Calculated properties

With r²SCAN+rVV10, we obtain for Cs2HgBr3Cl (Immm, #71) an electron effective mass of 0.56 m_e.
With DFT-HSE06, we obtain for Li3Tl3HgBr8 (R-3m, #166) a calculated band gap of 2.5 eV.
Calculations on Ra2H2Po (I4/mmm, #139) with r²SCAN+rVV10 shifted to the HSE06 gap yield a refractive index at long wavelengths of 2.35, an electronic permittivity of 5.51, a refractive index at 589 nm of 2.56, a birefringence at long wavelengths of 0.000, a birefringence at 589 nm of 0.062 and an onset of direct absorption at 1 per μm of 2.42 eV.
With DFT-r2SCAN, we obtain for Co3GaC (Pm-3m, #221) a largest atomic moment of 0.99 μB, a magnetisation of 0.65 T, a size of the spin polarisation at Fermi level of 2 % and a lead of parallel spins over the best other order of 17 meV per magnetic atom.